With hybrid DFT (HSE06), we obtain for B20 RuGe a magnetic moment of 0.00 μB per formula unit.

Calculations on YMoO3 in Pnma with r²SCAN+U yield a net magnetic moment of 0.00 μB per formula unit.

Calculations on MgSiAsP in I212121 with r²SCAN+rVV10 yield a magnetic moment per formula unit of 0.00 μB.

Calculations on Cr2WO6 in No. 150 with r²SCAN+U yield a net magnetic moment of 6.00 μB per formula unit.

Calculations on LaNi3Ge2 in No. 194 with DFT (r2SCAN) yield a total magnetic moment of 0.00 μB per formula unit.

With DFT (r2SCAN), we obtain for Sr2CuGa in No. 160 (remark: the magnetic order is undecided) a total magnetic moment of 0.2 μB per formula unit.

With PBE+U, we obtain for Na8Mn5O10 in Cm (remark: another spin order may be lower) a magnetic moment of 17.00 μB/formula unit.

Calculations on Mn2NiAl2B2 in Cmmm with DFT (PBEsol) yield a total magnetic moment of 0.13 μB per formula unit.

With r²SCAN+rVV10, we obtain for GaGe2Sb in No. 122 a total magnetic moment of 0.00 μB per formula unit.

Calculations on Tl3Cd8In2Te5F11 in P-4m2 with r²SCAN+rVV10 yield a total magnetic moment per formula unit of 0.00 μB.

With DFT (r2SCAN), we obtain for Sc3Pd3GeAs2 in No. 189 a magnetic moment of 0.00 μB/formula unit.

With DFT (r2SCAN), we obtain for V3Cr3Si2 in No. 25 a total magnetic moment of 0.00 μB per formula unit.

With vdW-DF2, we obtain for NaTi2O4 in Pnma a net magnetic moment of 1.00 μB per formula unit.

With DFT (PBEsol), we obtain for SrEuHg4Sn4 in P4mm (remark: another spin order may be lower) a total spin moment per formula unit of 6.99 μB.

With DFT (r2SCAN), we obtain for RbKCrF5 in No. 12 a magnetic moment per formula unit of 0.00 μB.

With r²SCAN+rVV10, we obtain for TeSO4 in No. 9 a total magnetic moment of 0.00 μB/formula unit.

Calculations on LiVBr4 in No. 109 with DFT (PBEsol) (remark: another spin order may be lower) yield a net magnetic moment of 2.00 μB/formula unit.

Calculations on Fe4SiO8 in No. 2 with PBE+U yield a magnetic moment of 0.00 μB per formula unit.

Calculations on RbBaAl3Si in No. 129 with DFT (r2SCAN) yield a total magnetic moment of 0.00 μB/formula unit.

Calculations on In2Sn2O5 in No. 13 with r²SCAN+rVV10 yield a total magnetic moment of 0.00 μB per formula unit.

With r²SCANh, we obtain for zinc blende beryllia a net moment of 0.00 μB/formula unit.

With r²SCAN+rVV10, we obtain for hafnium digermanide in No. 180 a magnetic moment of 0.00 μB/formula unit.

Calculations on CsBaYWO6 in No. 216 with DFT (r2SCAN) yield a magnetic moment of 0.00 μB per formula unit.

Calculations on SrThBr6 in P-31c with r²SCAN+rVV10 yield a net magnetic moment of 0.00 μB/formula unit.